Calculated properties

FeNbO2F4 (P1) by r2SCAN+U+rVV10 -> conventional cell volume 105.0 Å³, number of atoms in the cell 8